DFT results

We ran r²SCAN on a (131) slab of Mn₅Ir (Cmmm) (outermost layer Mn₅Ir, subsurface Mn₅Ir) and found that its WF is 4.65 eV. When amorphous C₀.₄H₀.₃₈Si₀.₂₂ (mass density 1.772 g cm⁻³) is calculated with r²SCAN+rVV10 (remark: a learned potential made the glass), the harmonic lattice specific heat CV at 100 K is 0.228 J/g·K, the harmonic lattice specific heat CV at 150 K is 0.413 J/g·K, the harmonic lattice specific heat CV at 200 K is 0.598 J/g·K, the harmonic lattice specific heat CV at 250 K is 0.774 J/g·K, the harmonic lattice specific heat CV at room temperature is 0.934 J/g·K and the harmonic lattice specific heat CV at 400 K is 1.19 J/g·K. We ran r²SCAN, of the electrons alone, at long wavelengths on Mg₂Si₅O₁₂ (I222) and found that its n_max − n_min is 0.008 and its index of refraction is 1.503. We ran r²SCAN on As3Se2 (R-3m) and found that its electron-phonon resistivity at 300 K is 68.0 micro-ohm cm.